{"compound": "Cd2P2O7", "space_group": "P-1", "system": "(010) surface, ending in half a plane of O over O, from the bulk band edges", "method": "HSE06 hybrid DFT", "surface electron affinity [eV]": 4.0}
{"compound": "Sb2Se2Te", "space_group": "R3m", "system": "Ni substituting for Sb (next to 3 Se and 3 Te), 1 in 14", "method": "rVV10", "substitution energy [eV]": 1.0}